Calculations on mobile holes (h⁺) in triclinic Hf₇TiO₁₆ in P1̄ with HSE06 hybrid DFT yield a maximum S²σ/τ at room temperature of 13 ×10¹⁰ W/(m K² s), a maximum S²σ/τ at 600 K of 21 ×10¹⁰ W/(m K² s) and a maximum S²σ/τ at 900 K of 26 ×10¹⁰ W/(m K² s). With r2SCAN+rVV10, we obtain for orthorhombic Ta₂NiTeSe₄ in Cmcm a volume per atom of 23.1 A^3/atom. Calculations on electron carriers in orthorhombic SrAlH₅ in Pbcm with HSE06 + SOC yield a thermopower at 900 K for a doping level of 1e+18 cm⁻³ of -604 μV/K, a thermopower at 900 K for a doping level of 1e+19 cm⁻³ of -406 μV/K, a thermopower at 900 K for a doping level of 1e+20 cm⁻³ of -216 μV/K and a thermopower at 900 K for a doping level of 1e+21 cm⁻³ of -76 μV/K. Calculations on BaRu2SiP in I4mm with PET-OMAD-S (machine-learned potential) yield an elastic constant C44 of 53.50 GPa, a νH of 0.209, a polycrystalline longitudinal sound velocity of 4.769 km s⁻¹, a shear sound speed (polycrystalline) of 2.893 km s⁻¹ and a θD from the mean sound velocity of 353.7 K. With r2SCAN+rVV10 shifted to the HSE06 gap, we obtain for monoclinic SnBr₄ in P2₁/c a n∞ of 1.90, a high-frequency dielectric constant ε∞ of 3.61, a refractive index at 589 nm of 1.96, a birefringence Δn at long wavelengths of 0.007, a birefringence (λ = 589 nm) of 0.008 and an Abbe no. of 18. With r2SCAN meta-GGA, we obtain for monoclinic Cs₃ZnF₆ in C2/m a volume per atom of 20.6 A^3/atom. Calculations on monoclinic LiUCl₅ in C2/c with HSE06 hybrid DFT yield a theoretical Eg^dir of 3.23 eV. Calculations on Zr4RhSi in I422 with r2SCAN meta-GGA yield a Re(ε) at 633 nm of -9.3 and an imaginary part of the dielectric function at 633 nm of 21. With r2SCAN meta-GGA, we obtain for orthorhombic Mg₅HfRh₆ in Cmmm a Hf 5d electron count per atom (filled states) of 2.9, a centroid of the occupied Hf 5d PDOS (EF = 0) of -2.89 eV, a Rh 4d electron count per atom (filled states) of 8.7 and a centroid of the occupied Rh 4d PDOS (EF = 0) of -2.06 eV. With HSE06 + SOC, we obtain for rhombohedral Bi₂Ge₃Te₆ in R3̄m an intrinsic conductivity per unit relaxation time (σ/τ) at room temperature of 0.038 ×10¹⁸ per Ω m s, an intrinsic conductivity per unit relaxation time (σ/τ) at T = 600 K of 0.79 ×10¹⁸ per Ω m s and an intrinsic conductivity per unit relaxation time (σ/τ) at T = 900 K of 2.6 ×10¹⁸ per Ω m s. With HSE06 hybrid DFT, we obtain for a nearest-neighbor La_Hf–Sc_Hf pair in HfZrO₄ in Pc (atomically ordered alloy) (remark: the host may rearrange around La_Hf–Sc_Hf(0)) a metastable ε(0/-) − Ev of 1.54 eV and a metastable Ec − ε(0/-) of 4.05 eV. Calculations on orthorhombic Sc₄C₂S in Cmcm with r2SCAN meta-GGA yield an elastic constant C44 of 75.1 GPa, an elastic constant C55 of 76.0 GPa and an elastic constant C66 of 94.4 GPa.